With r2SCAN+rVV10, we obtain for Cl9 Cs3 In2 (R3̄c) an incompressibility of 18 GPa.